Computed values

According to r²SCAN+rVV10, ScAl3C3 (#194) has a formation energy from the elements of -0.51 eV/atom.
According to HSE06, CoAu2CuSn4 (#156) (remark: doubtful: it includes the strain energy of another functional's geometry) has a formation energy from the elements of 0.00 eV/atom.